Simulation summary

DFT (r2SCAN) run on W2V3Si3 (Ibam, no. 72) finished: Drude plasma energy ħΩ_p = 2.47 eV, rms Fermi velocity ⟨v_F²⟩^(1/2) = 2.18 ×10⁵ m/s, ρλ = 19.2 ×10⁻¹⁶ Ω m², minimum unscreened plasma frequency = 2.27 eV, max. plasma freq. = 2.57 eV, product of resistivity and electron mean free path along the most favourable axis = 17.5 ×10⁻¹⁶ Ω m²
r2SCAN+rVV10 run on BiCu2Rb4As (Amm2, no. 38) finished: effective mass of electrons = 0.29 mₑ
DFT (r2SCAN) run on Ir2EuBa7O12 (R32, no. 155) finished: Ir–O nearest-neighbor distance = 2.08 Å, Eu–O nearest-neighbor distance = 2.39 Å, Ba–O nearest-neighbor distance = 2.59 Å
hybrid DFT (HSE06) run on SrSe2F10 (C2/c, no. 15), (100) slab, outermost layer F, subsurface F and Se, from the bulk band edges finished: surface ionization energy = 9.07 eV